DFT results

Compound; Symmetry; Method; V/N [A^3/atom]
Sc3ZnAl2 intermetallic; P4/mmm, #123; MACE-MPA-0 (machine-learned potential); 19.2